Calculated properties

According to PBEsol, HfCuGe (P63/mmc) has a volume of the conventional unit cell (6 atoms) of 93.27 Å³.
According to r2SCAN, FeCo6Ga5 (Cmmm, orthorhombic) has a unit-cell volume of 279.4 Å³ and a number of atoms in the cell of 24.
According to r2SCAN, LuPtIn (P-62m, hexagonal) has a unit cell volume (Z = 3) of 186.8 Å³.
According to r2SCAN, Mg3PtSe2Te2 (Pmmm) has a volume of the conventional unit cell of 181.5 Å³, a number of atoms in the cell of 8 and a volume per atom of 22.69 Å³.
According to PBE, H4MnO2Cl2 (C2/m) has a unit cell volume (Z = 2) of 251.6 Å³.
At the r2SCAN+rVV10 level, SrTh2I6 (P-3m1, trigonal) shows a unit-cell volume (9 atoms) of 350.5 Å³ and a volume per atom of 38.94 Å³.
At the LDA level, BaSiSe3 (C2/m) shows a conventional cell volume of 534.1 Å³ and a number of atoms in the cell of 20.
At the r2SCAN+rVV10 level, Sc2SeS2 (Fddd, orthorhombic) shows a cell volume V (80 atoms) of 1761 Å³.
At the vdW-DF3-opt2 level, YC (C2/m, monoclinic) shows a cell volume V of 283.8 Å³, a number of atoms in the cell of 16 and a volume per atom of 17.74 Å³.
At the SevenNet-l3i5 (machine-learned potential) level, NiV2S4 (C2/m, monoclinic) shows a unit cell volume of 207.1 Å³ and a number of formula units Z of 2.
According to RPBE, MnPSe3 (R-3, rhombohedral) (remark: it relaxed far from the starting structure) has a volume of the conventional unit cell (hexagonal axes) of 952.2 Å³, a number of formula units Z of 6 and a volume per atom of 31.74 Å³.
According to PBE+U, cubic CaTiO3 has a conventional cell volume of 58.70 Å³ and a number of atoms in the cell of 5.
At the SevenNet-l3i5 (machine-learned potential) level, Sc2GeSiO7 (Cm, monoclinic) shows a conventional cell volume of 271.2 Å³ and a number of atoms in the cell of 22.
At the PBE level, W3Au5 (Im-3m) shows a volume of the conventional unit cell (Z = 2) of 274.9 Å³.
At the r2SCAN+rVV10 level, MgGaAlTe4 (I-4, tetragonal) shows a volume of the conventional unit cell of 449.8 Å³ and a number of formula units Z of 2.
At the SevenNet-0 (machine-learned potential) level, SnPb3S4 (Cmmm, orthorhombic) shows a volume of the conventional unit cell (16 atoms) of 425.5 Å³.
At the PBEsol level, SiGe4C (P3m1, trigonal) shows a conventional cell volume (Z = 1) of 111.9 Å³.
At the r2SCAN level, Hf6NiGe2 (P-62m) shows a cell volume (Z = 1) of 170.4 Å³.
At the r2SCAN level, Hf3TiNi4Ga2Bi2 (C2, monoclinic) shows a unit cell volume (24 atoms) of 428.4 Å³.
At the r2SCAN-L level, MoRhCu (Imm2, orthorhombic) shows a unit cell volume (6 atoms) of 83.06 Å³.
According to AM05, SrI2 (P6_3/mmc, hexagonal) has a unit cell volume of 217.8 Å³, a number of formula units Z of 2 and a volume per atom of 36.31 Å³.
At the revTPSS level, GaBP2 (P3m1, trigonal) shows a conventional cell volume (Z = 2) of 125.8 Å³.
At the r2SCAN level, BaZr12C9O6 (Cmcm, orthorhombic) shows a cell volume of 1639 Å³ and a number of formula units Z of 4.
At the HSE06 level, Au4AgSn3 (Pmm2, orthorhombic) shows a volume of the unit cell (8 atoms) of 177.7 Å³.